Task: estimate the r2SCAN+rVV10 result for Sr2CaGeN (P4/mmm).
Answer: distance to the convex hull 64 meV atom⁻¹, crystal binding energy relative to isolated atoms 3.75 eV atom⁻¹, DOS at EF 0.60 per eV per atom, bare Sommerfeld coefficient 7.10 mJ/(mol K²) and D_calc 3.97 g/cm^3

Task: estimate the r²SCAN result for Nb2AuAl3 (P6_3/mmc).
Answer: distance to the convex hull 0.0 meV atom⁻¹, crystal binding energy relative to isolated atoms 5.03 eV atom⁻¹, DOS at EF 0.28 per eV per atom, bare Sommerfeld coefficient 3.96 mJ/(mol K²), D_calc 8.03 g/cm^3 and formation energy per atom including spin-orbit coupling -0.539 eV atom⁻¹

Task: estimate the r2SCAN+rVV10, harmonic result for Lu3SnC (Pm-3m).
Answer: upper-to-lower edge frequency ratio of the lowest phonon band gap (r2SCAN, 1 if no gap) 2.26, ZPVE (r²SCAN) 34.5 meV atom⁻¹ and r2SCAN vibrational entropy at 298 K 180.5 J/(mol K)

Q: What does r2SCAN+rVV10 give for amorphous Sb15Ge13Te48Se24 (remark: a learned potential made the glass)?
A: The vibrational entropy at 300 K is 5.65 k_B per atom and the zero-point energy is 20.7 meV atom⁻¹.

Q: What does r²SCAN give for TlFe3Te3 (P2_1/m)?
A: The distance to the convex hull is 46 meV atom⁻¹, the crystal binding energy relative to isolated atoms is 3.40 eV atom⁻¹, the DOS at EF is 0.67 per eV per atom, the bare Sommerfeld coefficient is 11.06 mJ/(mol K²), the D_calc is 7.35 g/cm^3 and the formation energy per atom including spin-orbit coupling is -0.112 eV atom⁻¹.

Task: estimate the PBEsol+DMFT result for W3VCN (Imm2).
Answer: electronic specific-heat coefficient γ 5.376 mJ/(mol K²)

Q: What does r²SCAN give for Ti4VRh3 (P4/mmm)?
A: The distance to the convex hull is 38 meV atom⁻¹, the crystal binding energy relative to isolated atoms is 5.61 eV atom⁻¹, the DOS at EF is 0.89 per eV per atom, the bare Sommerfeld coefficient is 16.80 mJ/(mol K²) and the D_calc is 7.71 g/cm^3.

Task: estimate the PBEsol+DMFT result for TaTiCo4Al2 (P4/mmm).
Answer: electronic specific-heat coefficient γ 43.672 mJ/(mol K²)